When RbK₃Na₂Bi₂ (No. 156) is calculated with r²SCAN+rVV10, the distance to the convex hull is 5 meV/atom, the E_coh is 1.89 eV/atom, the mass density is 3.49 g/cm³ and the formation energy per atom including spin-orbit coupling is -0.511 eV/atom.